{"compound": "SnNb3S6", "space_group": "P63/mcm", "method": "HSE06", "calculated band gap with spin-orbit coupling [eV]": 0.00}